Calculated properties

NaCuMgF6 [P312] by DFT (r2SCAN) -> magnetic moment 0.00 μB/formula unit